We ran RPBE on the (100) surface of Ta6Ru6AsTe23 in Cm and found that its adsorption energy of CO by RPBE is -0.01 eV.